Calculated properties

| Crystal | Symmetry | Method | Result |
|---|---|---|---|
| Rb2PbZnO4 | I-4, tetragonal | r2SCAN | 3d-projected electron count per Zn site in the occupied bands 9.9; occupied Zn 3d band center relative to the valence band maximum -4.38 eV; 2p-projected electron count per O site in the occupied bands 5.1; occupied O 2p band center relative to the valence band maximum -1.75 eV |
| Ca2Ta2O7 | Cmc21, orthorhombic | r2SCAN | 5d-projected electron count per Ta site in the occupied bands 2.4; occupied Ta 5d band center relative to the valence band maximum -3.61 eV; 2p-projected electron count per O site in the occupied bands 5.0; occupied O 2p band center relative to the valence band maximum -2.13 eV |
| Fe6Zn2Ga | C2/m, monoclinic | r2SCAN | 3d-projected electron count per Fe site in the occupied bands 6.8; iron 3d band centre (filled states only, Fermi level at zero) -2.44 eV; 3d-projected electron count per Zn site in the occupied bands 9.9; zinc 3d band centre (filled states only, Fermi level at zero) -7.42 eV; 4s-projected electron count per Ga site in the occupied bands 1.3; gallium 4s band centre (filled states only, Fermi level at zero) -7.50 eV |
| La4PdAgAu2 | R-3m, rhombohedral | r2SCAN | 5d-projected electron count per La site in the occupied bands 2.2; lanthanum 5d band centre (filled states only, Fermi level at zero) -2.14 eV; 4f-projected electron count per La site in the occupied bands 0.2; lanthanum 4f band centre (filled states only, Fermi level at zero) -1.94 eV; 4d-projected electron count per Pd site in the occupied bands 9.2; palladium 4d band centre (filled states only, Fermi level at zero) -3.22 eV |
| La2AgCuO2S2 | P-4m2, tetragonal | r2SCAN | 4d-projected electron count per Ag site in the occupied bands 9.8; occupied Ag 4d band center relative to the valence band maximum -4.08 eV; 5d-projected electron count per La site in the occupied bands 1.3; occupied La 5d band center relative to the valence band maximum -3.52 eV; 4f-projected electron count per La site in the occupied bands 0.2; occupied La 4f band center relative to the valence band maximum -2.60 eV |
| CaCuSi | P63/mmc, hexagonal | r2SCAN | 3d-projected electron count per Cu site in the occupied bands 9.7; copper 3d band centre (filled states only, Fermi level at zero) -3.21 eV; 3p-projected electron count per Si site in the occupied bands 3.8; silicon 3p band centre (filled states only, Fermi level at zero) -1.96 eV |
| NbPd12Cu3 | P4/mmm, tetragonal | r2SCAN | 4d-projected electron count per Nb site in the occupied bands 3.9; niobium 4d band centre (filled states only, Fermi level at zero) -3.36 eV; 4d-projected electron count per Pd site in the occupied bands 9.3; palladium 4d band centre (filled states only, Fermi level at zero) -2.81 eV; 3d-projected electron count per Cu site in the occupied bands 9.8; copper 3d band centre (filled states only, Fermi level at zero) -2.00 eV |
| UVN2 | Pnma, orthorhombic | r2SCAN | 6d-projected electron count per U site in the occupied bands 2.0; uranium 6d band centre (filled states only, Fermi level at zero) -4.30 eV; 5f-projected electron count per U site in the occupied bands 2.8; uranium 5f band centre (filled states only, Fermi level at zero) -1.53 eV; 3d-projected electron count per V site in the occupied bands 3.5; vanadium 3d band centre (filled states only, Fermi level at zero) -2.62 eV |